Task: estimate the r²SCAN result for MgGa2GeO6 [C2/c].
Answer: cell volume 422.0 Å³ and number of formula units Z 4

Task: estimate the GGA-PBE result for As2Ca3Hg3P [P-6, No. 174].
Answer: cell volume 219.6 Å³ and number of formula units Z 1

Task: estimate the r²SCAN result for Au3Br6CsLi2 [C2/m, No. 12].
Answer: cell volume 802.8 Å³ and number of atoms in the cell 24

Q: What does HSE give for CaHfO6Y2 [Cm, No. 8]?
A: The cell volume is 274.0 Å³ and the number of atoms in the cell is 20.

Task: estimate the r²SCAN result for O7Te2Y2 [P2/c, No. 13].
Answer: cell volume (22 atoms) 329.3 Å³

Q: What does DFT-LDA give for Ag8Ti [I4/mmm, No. 139]?
A: The cell volume (Z = 2) is 290.0 Å³.

Q: What does GGA-PBEsol give for Ge2Si9Sn [P31m, No. 157]?
A: The cell volume is 257.2 Å³ and the number of formula units Z is 1.

Task: estimate the r²SCAN result for NbMoPt6 [P-6m2].
Answer: cell volume (Z = 1) 123.9 Å³ and volume per atom 15.48 Å³

Task: estimate the Tersoff (force field) result for ordered Ge0.25Si0.75 [R3m, No. 160].
Answer: cell volume (hexagonal axes, 12 atoms) 247.7 Å³

Task: estimate the r²SCAN result for Ge2Ni3Sr [P63/mmc, No. 194].
Answer: cell volume (12 atoms) 198.8 Å³

Task: estimate the HSE result for Cl6RbV [C2/m, No. 12].
Answer: cell volume (16 atoms) 508.0 Å³

Task: estimate the PET-OMAD-S (machine-learned potential) result for SiC [P3m1].
Answer: cell volume (Z = 5) 103.5 Å³